Calculated properties

1. Zr3Ni2Pd2Sb4 (Pm), free carriers (electrons): HSE06 + spin-orbit coupling Seebeck coefficient at 900 K (doping 1e+18 per cm³) -23 μV/K, Seebeck coefficient at 900 K (doping 1e+19 per cm³) -23 μV/K, Seebeck coefficient at 900 K (doping 1e+20 per cm³) -25 μV/K, Seebeck coefficient at 900 K (doping 1e+21 per cm³) -35 μV/K
2. BeCN2 (I-42d), free carriers (electrons): HSE06 + spin-orbit coupling Seebeck coefficient at 900 K (doping 1e+18 per cm³) -706 μV/K, Seebeck coefficient at 900 K (doping 1e+19 per cm³) -508 μV/K, Seebeck coefficient at 900 K (doping 1e+20 per cm³) -313 μV/K, Seebeck coefficient at 900 K (doping 1e+21 per cm³) -143 μV/K
3. Mg2Nb2O7 (P-1), free carriers (electrons): r2SCAN + spin-orbit coupling (remark: The electrons are so heavy that they may hop rather than move in bands, which the calculation assumes) Seebeck coefficient at 900 K (doping 1e+18 per cm³) -805 μV/K, Seebeck coefficient at 900 K (doping 1e+19 per cm³) -606 μV/K, Seebeck coefficient at 900 K (doping 1e+20 per cm³) -408 μV/K, Seebeck coefficient at 900 K (doping 1e+21 per cm³) -210 μV/K
4. anti-CdCl2-type cesium monoxide, free carriers (electrons): r2SCAN + spin-orbit coupling Seebeck coefficient at 900 K (doping 1e+18 per cm³) -514 μV/K, Seebeck coefficient at 900 K (doping 1e+19 per cm³) -318 μV/K, Seebeck coefficient at 900 K (doping 1e+20 per cm³) -141 μV/K
5. BaCu2Se2 (I4/mmm), p-type transport: r2SCAN + spin-orbit coupling (remark: The undoped crystal's own electrons and holes change the coefficient by 10 μV/K or more up to 10¹⁸ per cm³ at 600 K and up to 10¹⁹ at 900 K, and the second set's often at heavier doping and lower temperature too. Those values, of which some even have their sign reversed, hang on the gap, and on giving electrons and holes the same relaxation time. r2SCAN usually makes a gap too narrow. HSE06 gives these bands a gap of 1.16 eV) Seebeck coefficient at 900 K (doping 1e+18 per cm³) -210 μV/K, Seebeck coefficient at 900 K (doping 1e+19 per cm³) 224 μV/K, Seebeck coefficient at 900 K (doping 1e+20 per cm³) 396 μV/K, Seebeck coefficient at 900 K (doping 1e+21 per cm³) 215 μV/K
6. neodymium aluminum oxide (NdAlO3) (R-3c), p-type transport: HSE06 Seebeck coefficient at 900 K (doping 1e+18 per cm³) 859 μV/K, Seebeck coefficient at 900 K (doping 1e+19 per cm³) 661 μV/K, Seebeck coefficient at 900 K (doping 1e+20 per cm³) 463 μV/K, Seebeck coefficient at 900 K (doping 1e+21 per cm³) 269 μV/K
7. HgBeS2 (I-42d), electrons: r2SCAN + spin-orbit coupling Seebeck coefficient at 900 K (doping 1e+18 per cm³) -470 μV/K, Seebeck coefficient at 900 K (doping 1e+19 per cm³) -277 μV/K, Seebeck coefficient at 900 K (doping 1e+20 per cm³) -117 μV/K
8. Ag2HgGeTeSe3 (Cm), p-type transport: r2SCAN + spin-orbit coupling (remark: The undoped crystal's own electrons and holes change the coefficient by 10 μV/K or more up to 10¹⁹ per cm³ at 300 K, up to 10²⁰ at 600 K and up to 10²⁰ at 900 K, and the second set's often at heavier doping and lower temperature too. Those values, of which some even have their sign reversed, hang on the gap, and on giving electrons and holes the same relaxation time. r2SCAN usually makes a gap too narrow. HSE06 gives these bands a gap of 0.35 eV) Seebeck coefficient at 900 K (doping 1e+18 per cm³) -48 μV/K, Seebeck coefficient at 900 K (doping 1e+19 per cm³) -18 μV/K, Seebeck coefficient at 900 K (doping 1e+20 per cm³) 177 μV/K, Seebeck coefficient at 900 K (doping 1e+21 per cm³) 123 μV/K